DFT-r2SCAN gives Pb3NdAlTi3O12 (R3c) a volume of the conventional unit cell (hexagonal axes) of 1418 Å³ and a number of formula units Z of 6.
PBE+D2 gives selenium (Pm$\bar{3}$m, cubic) a volume of the conventional unit cell of 21.88 Å³ and a number of atoms in the cell of 1.